Compound, Symmetry, Functional, max. spin moment in a sphere (excl. 4f moments) [μ_B]
SmCo4B4, "P42/n, No. 86", r2SCAN, 0.47